Task: estimate the GGA-PBEsol result for L10 PtPd.
Answer: cell volume (2 atoms) 29.48 Å³